DFT results

compound, space group, functional, remark, B/G ratio, longitudinal acoustic velocity [km/s], transverse sound velocity [km/s], average sound velocity [km/s], Debye temperature θD [K], minimum lattice contribution to the thermal conductivity [W/mK]
Pd9Ga2Bi, "P4/mmm, #123", r²SCAN, "metallic, and in good metals electrons carry most of the heat", 3.81, 4.35, 1.92, 2.17, 259, 0.73
Sc3Ru2Ir, "P-3m1, #164", r²SCAN, "metallic, and in good metals electrons carry most of the heat", 2.30, 5.34, 2.80, 3.14, 368, 0.95